Simulation summary

## Sr2Rh4PtSn3 (space group P-4m2)
r²SCAN results
ΔE_hull: 66 meV per atom
E_coh per atom: 4.69 eV/atom
total density of states (TDOS) at EF: 0.36 per eV per atom
bare linear specific-heat coefficient γb: 8.6 mJ/(mol K²)
calculated density: 8.81 g/cm3
energy of formation including the spin-orbit interaction: -0.600 eV/atom

## antiperovskite Ce3InC
r²SCAN results
ΔE_hull: 0.0 meV per atom
E_coh per atom: 4.86 eV/atom
total density of states (TDOS) at EF: 0.96 per eV per atom
bare linear specific-heat coefficient γb: 11.30 mJ/(mol K²)
calculated density: 7.08 g/cm3

## NiPd6Pt (space group P4/mmm, tetragonal)
r²SCAN results
ΔE_hull: 37 meV per atom
E_coh per atom: 4.37 eV/atom
total density of states (TDOS) at EF: 1.21 per eV per atom
bare linear specific-heat coefficient γb: 22.80 mJ/(mol K²)
calculated density: 12.74 g/cm3
energy of formation including the spin-orbit interaction: 0.000 eV/atom

## ZrTaNi6 (space group P-6m2, hexagonal)
r²SCAN results
ΔE_hull: 11 meV per atom
E_coh per atom: 5.58 eV/atom
total density of states (TDOS) at EF: 0.41 per eV per atom
bare linear specific-heat coefficient γb: 7.84 mJ/(mol K²)
calculated density: 10.48 g/cm3
energy of formation including the spin-orbit interaction: -0.383 eV/atom

## Sr3Au2In7 (space group R-3m, rhombohedral)
r²SCAN results
ΔE_hull: 92 meV per atom
E_coh per atom: 2.93 eV/atom
total density of states (TDOS) at EF: 0.41 per eV per atom
bare linear specific-heat coefficient γb: 11.6 mJ/(mol K²)
calculated density: 7.56 g/cm3
energy of formation including the spin-orbit interaction: -0.516 eV/atom

## Ba4Rh3Cu (space group Pmm2, orthorhombic)
r²SCAN results
ΔE_hull: 29 meV per atom
E_coh per atom: 3.73 eV/atom
total density of states (TDOS) at EF: 0.57 per eV per atom
bare linear specific-heat coefficient γb: 10.72 mJ/(mol K²)
calculated density: 6.33 g/cm3

## Zn4CrSe5 (space group Cm)
r²SCAN results
ΔE_hull: 74 meV per atom
E_coh per atom: 2.95 eV/atom
total density of states (TDOS) at EF: 0.27 per eV per atom
bare linear specific-heat coefficient γb: 6.4 mJ/(mol K²)
calculated density: 5.10 g/cm3

## La2CuAg (space group Pmn21, orthorhombic)
r²SCAN results
ΔE_hull: 20 meV per atom
E_coh per atom: 3.85 eV/atom
total density of states (TDOS) at EF: 0.51 per eV per atom
bare linear specific-heat coefficient γb: 4.84 mJ/(mol K²)
calculated density: 6.95 g/cm3

## Sr2Ni3Ge5 (space group Ibam)
r²SCAN results
ΔE_hull: 17 meV per atom
E_coh per atom: 4.17 eV/atom
total density of states (TDOS) at EF: 0.36 per eV per atom
bare linear specific-heat coefficient γb: 8.4 mJ/(mol K²)
calculated density: 6.65 g/cm3

## TiIrPdZn (space group I-4m2, tetragonal)
r²SCAN results
ΔE_hull: 61 meV per atom
E_coh per atom: 5.06 eV/atom
total density of states (TDOS) at EF: 0.32 per eV per atom
bare linear specific-heat coefficient γb: 3.04 mJ/(mol K²)
calculated density: 11.95 g/cm3
energy of formation including the spin-orbit interaction: -0.705 eV/atom

## CuMnVS4 (space group Imma, orthorhombic)
r²SCAN results
ΔE_hull: 0.0 meV per atom
E_coh per atom: 4.29 eV/atom
total density of states (TDOS) at EF: 0.32 per eV per atom
bare linear specific-heat coefficient γb: 5.25 mJ/(mol K²)
calculated density: 4.12 g/cm3

## Ce2ZrTiN5 (space group Cmc21, orthorhombic)
r²SCAN results
ΔE_hull: 36 meV per atom
E_coh per atom: 6.42 eV/atom
total density of states (TDOS) at EF: 0.50 per eV per atom
bare linear specific-heat coefficient γb: 10.62 mJ/(mol K²)
calculated density: 6.79 g/cm3

## CaAgGa2 (space group Cmcm, orthorhombic)
r²SCAN results
ΔE_hull: 32 meV per atom
E_coh per atom: 3.08 eV/atom
total density of states (TDOS) at EF: 0.28 per eV per atom
bare linear specific-heat coefficient γb: 2.64 mJ/(mol K²)
calculated density: 5.97 g/cm3

## Ca2Ir3Al9 (space group Cmcm, orthorhombic)
r²SCAN results
ΔE_hull: 0.0 meV per atom
E_coh per atom: 4.94 eV/atom
total density of states (TDOS) at EF: 0.33 per eV per atom
bare linear specific-heat coefficient γb: 10.8 mJ/(mol K²)
calculated density: 6.33 g/cm3
energy of formation including the spin-orbit interaction: -0.799 eV/atom

## Hf3Ni7P4 (space group C2/m)
r²SCAN results
ΔE_hull: 0.0 meV per atom
E_coh per atom: 5.59 eV/atom
total density of states (TDOS) at EF: 0.40 per eV per atom
bare linear specific-heat coefficient γb: 13.2 mJ/(mol K²)
calculated density: 10.1 g/cm3
energy of formation including the spin-orbit interaction: -0.931 eV/atom

## Mn6FePt (space group P4/mmm, tetragonal)
r²SCAN results
ΔE_hull: 45 meV per atom
E_coh per atom: 3.91 eV/atom
total density of states (TDOS) at EF: 0.53 per eV per atom
bare linear specific-heat coefficient γb: 10.00 mJ/(mol K²)
calculated density: 8.59 g/cm3
energy of formation including the spin-orbit interaction: -0.191 eV/atom

## Ta2Nb3W3 (space group Immm)
r²SCAN results
ΔE_hull: 42 meV per atom
E_coh per atom: 7.42 eV/atom
total density of states (TDOS) at EF: 0.79 per eV per atom
bare linear specific-heat coefficient γb: 14.80 mJ/(mol K²)
calculated density: 14.44 g/cm3
energy of formation including the spin-orbit interaction: -0.021 eV/atom

## TiFeSn (space group Pnma, orthorhombic)
r²SCAN results
ΔE_hull: 66 meV per atom
E_coh per atom: 4.38 eV/atom
total density of states (TDOS) at EF: 0.40 per eV per atom
bare linear specific-heat coefficient γb: 2.79 mJ/(mol K²)
calculated density: 7.35 g/cm3
energy of formation including the spin-orbit interaction: -0.179 eV/atom

## Y6RuIr5 (space group Immm, orthorhombic)
r²SCAN results
ΔE_hull: 10 meV per atom
E_coh per atom: 6.34 eV/atom
total density of states (TDOS) at EF: 0.30 per eV per atom
bare linear specific-heat coefficient γb: 8.6 mJ/(mol K²)
calculated density: 11.13 g/cm3
energy of formation including the spin-orbit interaction: -0.765 eV/atom

## LaMgAg2Au4 (space group R-3m)
r²SCAN results
ΔE_hull: 86 meV per atom
E_coh per atom: 3.60 eV/atom
total density of states (TDOS) at EF: 0.40 per eV per atom
bare linear specific-heat coefficient γb: 7.52 mJ/(mol K²)
calculated density: 11.89 g/cm3
energy of formation including the spin-orbit interaction: -0.460 eV/atom

## LaPd2Al4 (space group Pnma, orthorhombic)
r²SCAN results
ΔE_hull: 2 meV per atom
E_coh per atom: 4.59 eV/atom
total density of states (TDOS) at EF: 0.36 per eV per atom
bare linear specific-heat coefficient γb: 6.02 mJ/(mol K²)
calculated density: 5.80 g/cm3

## BaMg5Zn2 (space group Immm, orthorhombic)
r²SCAN results
ΔE_hull: 5 meV per atom
E_coh per atom: 1.82 eV/atom
total density of states (TDOS) at EF: 0.48 per eV per atom
bare linear specific-heat coefficient γb: 9.12 mJ/(mol K²)
calculated density: 3.24 g/cm3

## Pa2Fe2Ge2C (space group C2/m, monoclinic)
r²SCAN results
ΔE_hull: 0.0 meV per atom
E_coh per atom: 5.74 eV/atom
total density of states (TDOS) at EF: 0.43 per eV per atom
bare linear specific-heat coefficient γb: 7.00 mJ/(mol K²)
calculated density: 10.61 g/cm3
energy of formation including the spin-orbit interaction: -0.410 eV/atom

## La4Mn6O19 (space group I23, cubic)
r2SCAN+U results
ΔE_hull: 0.0 meV per atom
total density of states (TDOS) at EF: 0.54 per eV per atom
bare linear specific-heat coefficient γb: 36.5 mJ/(mol K²)
calculated density: 5.83 g/cm3